First-principles data

With r2SCAN+rVV10, we obtain for Br2ORb4 (space group No. 139) an average Bader volume per Rb atom of 29.2 Å3, an average Bader volume per O atom of 19.3 Å3 and an average Bader volume per Br atom of 49.8 Å3.
Calculations on GeMn8 (space group No. 69) with r²SCAN yield an average Bader volume per Mn atom of 14.2 Å3 and an average Bader volume per Ge atom of 19.6 Å3.
Calculations on Ba2Cu2AsP (space group P-6m2) with r²SCAN yield an average Bader volume per Ba atom of 26.3 Å3, an average Bader volume per Cu atom of 17.9 Å3, an average Bader volume per As atom of 29.1 Å3 and an average Bader volume per P atom of 27.9 Å3.
With r2SCAN+U+rVV10, we obtain for alpha-cobalt iodide an average Bader volume per Co atom of 12.9 Å3 and an average Bader volume per I atom of 40.5 Å3.
Calculations on Sr3MgPd8 (space group R3m) with r²SCAN yield an average Bader volume per Sr atom of 17.4 Å3, an average Bader volume per Mg atom of 8.1 Å3 and an average Bader volume per Pd atom of 21.6 Å3.
Calculations on GeLiZn (space group No. 187) with r²SCAN yield an average Bader volume per Li atom of 3.6 Å3, an average Bader volume per Zn atom of 18.3 Å3 and an average Bader volume per Ge atom of 26.3 Å3.
With r²SCAN, we obtain for Co17Yb2 (space group No. 194) an average Bader volume per Yb atom of 14.1 Å3 and an average Bader volume per Co atom of 12.2 Å3.
Calculations on simple cubic antimony with r2SCAN+rVV10 yield an average Bader volume per Sb atom of 29.0 Å3.
With r²SCAN, we obtain for MgSn2 (space group Fddd) an average Bader volume per Mg atom of 8.0 Å3 and an average Bader volume per Sn atom of 33.3 Å3.
With r2SCAN+U+rVV10, we obtain for Br6InMnRb2 (space group No. 225) an average Bader volume per Rb atom of 31.6 Å3, an average Bader volume per Mn atom of 12.0 Å3, an average Bader volume per In atom of 19.3 Å3 and an average Bader volume per Br atom of 38.9 Å3.
Calculations on BaPdBi2 (space group Cmmm) with r2SCAN+rVV10 yield an average Bader volume per Ba atom of 28.3 Å3, an average Bader volume per Pd atom of 24.6 Å3 and an average Bader volume per Bi atom of 34.7 Å3.
With r²SCAN, we obtain for Co2Fe3Ir3 (space group No. 47) an average Bader volume per Fe atom of 10.0 Å3, an average Bader volume per Co atom of 11.2 Å3 and an average Bader volume per Ir atom of 17.3 Å3.
Calculations on Cu2GeTe3 (space group Fdd2) with r2SCAN+rVV10 yield an average Bader volume per Cu atom of 16.7 Å3, an average Bader volume per Ge atom of 21.4 Å3 and an average Bader volume per Te atom of 34.5 Å3.
Calculations on S4SiSn2 (space group No. 14) with r2SCAN+rVV10 yield an average Bader volume per Sn atom of 25.4 Å3, an average Bader volume per Si atom of 5.5 Å3 and an average Bader volume per S atom of 30.0 Å3.
Calculations on Al2YZn (space group No. 63) with r²SCAN yield an average Bader volume per Y atom of 16.8 Å3, an average Bader volume per Zn atom of 24.4 Å3 and an average Bader volume per Al atom of 17.8 Å3.
With r2SCAN+U, we obtain for CaF6KMo (space group No. 163) an average Bader volume per K atom of 20.6 Å3, an average Bader volume per Ca atom of 12.2 Å3, an average Bader volume per Mo atom of 13.3 Å3 and an average Bader volume per F atom of 17.9 Å3.
Calculations on BiHgI6Rb (space group No. 149) with r2SCAN+rVV10 yield an average Bader volume per Rb atom of 30.3 Å3, an average Bader volume per Bi atom of 24.7 Å3, an average Bader volume per Hg atom of 23.1 Å3 and an average Bader volume per I atom of 53.3 Å3.
Calculations on FeO5SbSr (space group No. 15) with r2SCAN+U yield an average Bader volume per Sr atom of 16.9 Å3, an average Bader volume per Fe atom of 9.8 Å3, an average Bader volume per Sb atom of 8.8 Å3 and an average Bader volume per O atom of 14.9 Å3.
With r²SCAN, we obtain for Ca3Ge4Ni4 (space group No. 71) an average Bader volume per Ca atom of 13.5 Å3, an average Bader volume per Ni atom of 17.3 Å3 and an average Bader volume per Ge atom of 22.2 Å3.
With r²SCAN, we obtain for Mg6Sn2Sr (space group No. 123) an average Bader volume per Sr atom of 21.9 Å3, an average Bader volume per Mg atom of 18.1 Å3 and an average Bader volume per Sn atom of 50.9 Å3.
With r²SCAN, we obtain for La3RhRu (space group No. 14) an average Bader volume per La atom of 26.3 Å3, an average Bader volume per Ru atom of 27.8 Å3 and an average Bader volume per Rh atom of 30.7 Å3.
Calculations on Ag2BaO3 (space group No. 59) with r²SCAN yield an average Bader volume per Ag atom of 18.9 Å3, an average Bader volume per Ba atom of 23.4 Å3 and an average Bader volume per O atom of 13.7 Å3.
Calculations on C14H10N4O3 (space group No. 2) with r2SCAN+rVV10 yield an average Bader volume per C atom of 9.8 Å3, an average Bader volume per H atom of 5.5 Å3, an average Bader volume per O atom of 16.5 Å3 and an average Bader volume per N atom of 11.6 Å3.
With r²SCAN, we obtain for BaPt4Zn6 (space group P-6m2) an average Bader volume per Ba atom of 23.4 Å3, an average Bader volume per Pt atom of 22.6 Å3 and an average Bader volume per Zn atom of 13.1 Å3.
With r²SCAN, we obtain for Al2MnPt3 (space group No. 74) an average Bader volume per Mn atom of 10.6 Å3, an average Bader volume per Pt atom of 22.0 Å3 and an average Bader volume per Al atom of 5.0 Å3.
With r²SCAN, we obtain for huntite-type terbium aluminum borate an average Bader volume per Tb atom of 13.6 Å3, an average Bader volume per Al atom of 3.2 Å3, an average Bader volume per B atom of 1.4 Å3 and an average Bader volume per O atom of 12.6 Å3.
Calculations on PdTi2V2 (space group No. 139) with r²SCAN yield an average Bader volume per Ti atom of 11.5 Å3, an average Bader volume per V atom of 14.7 Å3 and an average Bader volume per Pd atom of 21.3 Å3.
Calculations on C11H9AuCl3N (space group No. 2) with r2SCAN+rVV10 yield an average Bader volume per N atom of 11.5 Å3, an average Bader volume per H atom of 6.3 Å3, an average Bader volume per Au atom of 19.3 Å3, an average Bader volume per C atom of 11.1 Å3 and an average Bader volume per Cl atom of 31.1 Å3.
Calculations on CrF8K2Rb (space group No. 10) with r2SCAN+U yield an average Bader volume per Rb atom of 28.4 Å3, an average Bader volume per K atom of 17.6 Å3, an average Bader volume per Cr atom of 6.3 Å3 and an average Bader volume per F atom of 15.5 Å3.
With r²SCAN, we obtain for Ca4O10Ti3 (space group No. 139) an average Bader volume per Ca atom of 12.1 Å3, an average Bader volume per Ti atom of 6.4 Å3 and an average Bader volume per O atom of 13.3 Å3.
With r²SCAN, we obtain for AuBa2Pd3 (space group No. 166) an average Bader volume per Ba atom of 23.5 Å3, an average Bader volume per Pd atom of 21.1 Å3 and an average Bader volume per Au atom of 23.2 Å3.
Calculations on Mg2SiSr (space group No. 129) with r²SCAN yield an average Bader volume per Sr atom of 21.4 Å3, an average Bader volume per Mg atom of 18.2 Å3 and an average Bader volume per Si atom of 46.3 Å3.